First-principles data

When PdSr<sub>2</sub>H<sub>6</sub> (I4/mmm, #139) is calculated with r2SCAN, the interband ε<sub>2</sub> at 3 eV is 2.2 and the interband ε<sub>2</sub> at 5 eV is 1.8.
When LaSbOSe<sub>2</sub> (P4/nmm, #129) is calculated with r²SCAN+rVV10, the interband ε<sub>2</sub> at 3 eV is 4.1 and the interband ε<sub>2</sub> at 5 eV is 4.9.
We ran r2SCAN on Ga<sub>2</sub>Au<sub>2</sub>MgY (P-3m1, #164) and found that its interband ε<sub>2</sub> at 0.5 eV is 37, its interband ε<sub>2</sub> at 0.75 eV is 38, its interband ε<sub>2</sub> at 1 eV is 41, its interband ε<sub>2</sub> at 1.25 eV is 18, its interband ε<sub>2</sub> at 1.5 eV is 14 and its interband ε<sub>2</sub> at 2 eV is 7.9.
When Sn<sub>4</sub>Ag<sub>3</sub>RhSr<sub>2</sub> (P-4m2, #115) is calculated with r2SCAN, the interband ε<sub>2</sub> at 0.5 eV is 46, the interband ε<sub>2</sub> at 0.75 eV is 49, the interband ε<sub>2</sub> at 1 eV is 37, the interband ε<sub>2</sub> at 1.25 eV is 21, the interband ε<sub>2</sub> at 1.5 eV is 15 and the interband ε<sub>2</sub> at 2 eV is 7.7.
We ran r2SCAN on BiPd<sub>4</sub>Ca (F-43m, #216) and found that its interband ε<sub>2</sub> at 0.5 eV is 122, its interband ε<sub>2</sub> at 0.75 eV is 48, its interband ε<sub>2</sub> at 1 eV is 26, its interband ε<sub>2</sub> at 1.25 eV is 22, its interband ε<sub>2</sub> at 1.5 eV is 21 and its interband ε<sub>2</sub> at 2 eV is 25.
When Pt<sub>2</sub>PdAs (Cmcm, #63) is calculated with r2SCAN, the interband ε<sub>2</sub> at 3 eV is 14 and the interband ε<sub>2</sub> at 5 eV is 8.3.
When HfCo4Sn (F-43m) is calculated with r2SCAN, the interband ε<sub>2</sub> at 3 eV is 19 and the interband ε<sub>2</sub> at 5 eV is 10.
When InAuCa<sub>4</sub> (C2/c, #15) is calculated with r2SCAN, the interband ε<sub>2</sub> at 0.5 eV is 73, the interband ε<sub>2</sub> at 0.75 eV is 46, the interband ε<sub>2</sub> at 1 eV is 31, the interband ε<sub>2</sub> at 1.25 eV is 20, the interband ε<sub>2</sub> at 1.5 eV is 16 and the interband ε<sub>2</sub> at 2 eV is 8.5.
We ran r2SCAN on Zn<sub>10</sub>Pd<sub>2</sub>Ca (Fmmm, #69) and found that its interband ε<sub>2</sub> at 0.5 eV is 167, its interband ε<sub>2</sub> at 0.75 eV is 78, its interband ε<sub>2</sub> at 1 eV is 49, its interband ε<sub>2</sub> at 1.25 eV is 29, its interband ε<sub>2</sub> at 1.5 eV is 19 and its interband ε<sub>2</sub> at 2 eV is 12.
We ran r2SCAN on SnPd<sub>2</sub>BaSb (P4/nmm, #129) and found that its interband ε<sub>2</sub> at 3 eV is 5.6 and its interband ε<sub>2</sub> at 5 eV is 7.1.
We ran r2SCAN on IrRu<sub>3</sub>Y<sub>2</sub> (P6<sub>3</sub>/mmc, #194) and found that its interband ε<sub>2</sub> at 0.5 eV is 43, its interband ε<sub>2</sub> at 0.75 eV is 41, its interband ε<sub>2</sub> at 1 eV is 53, its interband ε<sub>2</sub> at 1.25 eV is 42, its interband ε<sub>2</sub> at 1.5 eV is 47 and its interband ε<sub>2</sub> at 2 eV is 34.
We ran r2SCAN on SnAlZn<sub>2</sub>Sr (I4mm, #107) and found that its interband ε<sub>2</sub> at 3 eV is 22 and its interband ε<sub>2</sub> at 5 eV is 4.5.